Calculated properties

Task: estimate the r2SCAN+rVV10 result for orthorhombic SrZrO3 (010) on top of fcc Au (100) (remark: this method missed its lab check).
Answer: bulk static dielectric constant of the film material along the film normal 36.0 and bulk ε∞,zz of the film material (z along the film normal) 4.25

Task: estimate the r2SCAN+rVV10 result for orthorhombic Si2N2O (010) on top of fcc Ni (111) (remark: this method missed its lab check).
Answer: bulk static dielectric constant of the film material along the film normal 6.12 and bulk ε∞,zz of the film material (z along the film normal) 3.27

Task: estimate the r2SCAN+rVV10 result for TiO2 (101) [P42/mnm] on top of fcc Rh (111) (remark: this method missed its lab check).
Answer: bulk static dielectric constant of the film material along the film normal 476 and bulk ε∞,zz of the film material (z along the film normal) 7.46